Computed values

## CsCuSe2Zn [Cmme]
PBEsol results
remark: without LO-TO splitting
highest-frequency Γ mode without LO–TO splitting: 312 cm⁻¹

## Zn2SnO4 (001) [spinel (100)] on top of V2MoO8 (010)
r2SCAN+rVV10 with HSE06 band edges results
valence-band edge of Zn2SnO4 above that of V2MoO8: 0.193 eV
conduction-band edge of Zn2SnO4 above that of V2MoO8: 1.06 eV

## Cs2NaBiBr6 [P21/c]
r2SCAN+rVV10 results
mh at 6° to the (001) plane normal: 2.3 m_e
mh* along b: 3.8 m_e
effective hole mass along a direction 6° from the a axis: 4.4 m_e

## STe2Y [Cmcm]
r2SCAN+rVV10 results
volume per atom: 27 Å³/atom